Computed values

When Na2CaHfTe4 (P2/m) (-2.4% biaxial strain in the (001) plane) is calculated with GGA-PBEsol, the E(ε) − E(0) is 7.139 meV per atom and the mean in-plane stress (negative in compression) is -1.608 GPa.
We ran r²SCAN on rhombohedral BaAgCl<sub>6</sub> (R-3m) and found that its atomic volume is 26.2 A^3/atom.
We ran r²SCAN on orthorhombic Mo<sub>3</sub>Cu (Immm) and found that its ΔE<sub>f</sub> is 0.27 eV atom⁻¹.
We ran r2SCAN+rVV10 on hexagonal RbKTe<sub>2</sub> (P-62m) and found that its formation energy relative to the convex hull is 28 meV per atom, its atomization energy per atom is 2.69 eV atom⁻¹, its density is 3.55 g/cm³ and its E<sub>form</sub> (SOC) is -0.991 eV atom⁻¹.
We ran r2SCAN+rVV10 on amorphous silicon boron zirconium oxide (Si<sub>0.7</sub>B<sub>0.25</sub>Zr<sub>0.05</sub>O<sub>1.875</sub>) (remark: a learned potential made the glass; this method failed its lab check; its conductivities tend to be low) and found that its κ<sub>AF</sub> at 600 K is 0.951 W/mK.
We ran a hydrogen-like model (on r2SCAN+rVV10's band mass) on Sb on Se's site in beta-SnSe (Cmcm) (remark: a hydrogen-like estimate) and found that its energy separation between the deepest defect level and the nearest band edge is 0.00 eV and its antimony acceptor depth relative to the valence band edge is 0.00 eV.
We ran r2SCAN+rVV10 on a tetragonal MoSi<sub>2</sub>(001)/fluorite-type NiSi<sub>2</sub>(111) stack and found that its work of separation is 2.58 J/m^2, its shortest film–substrate distance is 2.28 Å and its ΔΦ (MoSi<sub>2</sub> relative to NiSi<sub>2</sub>) is -0.03 eV.
We ran r²SCAN on orthorhombic Pd<sub>6</sub>PtAu<sub>5</sub> (Immm) and found that its ΔE<sub>f</sub> is -0.07 eV atom⁻¹.
We ran HSEsol on bismuth-IV (-3% axial strain along [010] at fixed cross-section) (remark: doubtful) and found that its E(ε) − E(0) is 7.343 meV per atom.
We ran r²SCAN on amorphous Co-B alloy (21 at.% B, balance Co) (remark: a learned potential made the glass) and found that its density is 8.355 g/cm³, its average number of nearest neighbors per atom is 12.175, its bond length (mean) is 2.396 Å and its ΔE<sub>f</sub> is 0.033 eV atom⁻¹.
We ran r²SCAN on the tetragonal CaZn<sub>9</sub>Si<sub>2</sub> (001) surface (I4<sub>1</sub>/amd) and found that its specific surface energy is 0.62 J/m^2.
When a-Sn-Ga-Hf-O (cation ratio Sn:Ga:Hf = 76:16:8) is calculated with r2SCAN with HSE06's shift (remark: a learned potential made the glass), the refractive index (633 nm) is 2.074.
We ran r²SCAN on MgZr4C3 (R-3m) and found that its √⟨v_F²⟩ is 3.92 10⁵ m/s, its Drude plasma frequency for E ∥ a is 2.85 eV, its plasma frequency along the b axis is 2.85 eV and its plasma frequency ω<sub>p</sub> along c is 2.16 eV.
We ran r2SCAN+rVV10 shifted to the HSE06 gap on Y2Sc4Se9 (P-3c1) and found that its ordinary-ray index of refraction at a wavelength of 589 nm is 3.03 and its RI at 589 nm (along c) is 3.10.
We ran r2SCAN with spin–orbit coupling on monoclinic AgInF<sub>4</sub> (P2<sub>1</sub>/c) (remark: The undoped crystal's own electrons and holes change the coefficient by 10 μV/K or more up to 10¹⁸ per cm³ at 900 K, and the second set's often at heavier doping and lower temperature too. Those values hang on the gap, and on giving electrons and holes the same relaxation time. r2SCAN usually makes a gap too narrow. HSE06 gives these bands a gap of 2.61 eV; The holes are so heavy that they may hop rather than move in bands, which the calculation assumes) and found that its intrinsic electrical conductivity in the most conductive direction divided by the relaxation time at 900 K is 0.010 ×10¹⁸ per Ω m s, its undoped electrical conductivity over relaxation time along the second principal axis at 900 K is 0.010 ×10¹⁸ per Ω m s and its undoped conductivity-to-relaxation-time ratio in the third most conductive principal direction at 900 K is 0.0092 ×10¹⁸ per Ω m s.
We ran r²SCAN on tetragonal Mn<sub>3</sub>Co<sub>4</sub>Sb (I4/mmm) and found that its 450 nm reflectance is 55 %, its 550 nm reflectance is 51 %, its 633 nm reflectance is 41 % and its 650 nm reflectance is 40 %.
We ran r2SCAN shifted to the HSE06 gap on tetragonal TlPmMo<sub>2</sub>O<sub>8</sub> (P4/nnc) and found that its long-wavelength refractive index is 2.10, its high-frequency dielectric constant is 4.39, its refractive index at a wavelength of 589 nm is 2.16, its birefringence in the long-wavelength limit is 0.032, its birefringence at a wavelength of 589 nm is 0.037 and its Abbe value is 25.
When Cd<sub>Zn</sub> (site 2 of 3) in triclinic Hg<sub>5</sub>Zn<sub>3</sub>Te<sub>8</sub> (P1) (substituted fraction x = 1/6) is calculated with r²SCAN, the substitution energy is -0.06 eV.
When monoclinic Ag<sub>2</sub>TeSe<sub>2</sub>S (Cc) is calculated with r2SCAN+rVV10, the formation energy relative to the convex hull is 15 meV per atom, the atomization energy per atom is 2.95 eV atom⁻¹, the density is 6.43 g/cm³ and the E<sub>form</sub> (SOC) is -0.061 eV atom⁻¹.
We ran r2SCAN+rVV10 on orthorhombic Sr<sub>2</sub>ZnAsP (Cmc2<sub>1</sub>) (at a temperature of 600 K) and found that its median speed of the phonons responsible for heat conduction along the easiest heat-flow direction is 2.1 km/s and its median phonon lifetime (heat-carrying modes, κ<sub>max</sub> direction) is 3.5 ps.
When Va<sub>Si</sub> in moissanite-6H (silicon carbide) (2b position, fractional coordinates 1/3, 2/3, 0.17) is calculated with HSE, the photoluminescence linewidth at 300 K for recombination of a conduction-band electron with the defect in charge state +2 is 0.43 eV.
We ran r²SCAN on tetragonal ZrPd<sub>5</sub>Sn (P4/mmm) and found that its absorptive part of the interband relative permittivity at 0.5 eV is 5.5, its absorptive part of the interband relative permittivity at 0.75 eV is 22, its absorptive part of the interband relative permittivity at 1 eV is 27, its absorptive part of the interband relative permittivity at 1.25 eV is 29, its absorptive part of the interband relative permittivity at 1.5 eV is 34 and its absorptive part of the interband relative permittivity at 2 eV is 39.
When trigonal KHgRuBr<sub>6</sub> (P312) is calculated with r2SCAN+rVV10, the average ruthenium spin moment with its induced spin polarisation included is 1 μ_B.
We ran r2SCAN with HSE06 band edges on Mg<sub>Ac</sub> in tetragonal AcSF (P4/nmm) (remark: further charges may be stable) and found that its photoluminescence linewidth at 300 K for recombination of a conduction-band electron with the defect in charge state 0 is 0.54 eV.